{"compound": "(0001)-oriented Mo4Ga2C3 surface", "space_group": "#187", "system": "slab: large", "method": "r²SCAN", "DFT-r2SCAN H2O adsorption energy [eV]": -0.55, "DFT-r2SCAN NH3 adsorption energy [eV]": -0.91, "adsorption energy of H2O relative to that of NH3 at the r²SCAN level [eV]": 0.37}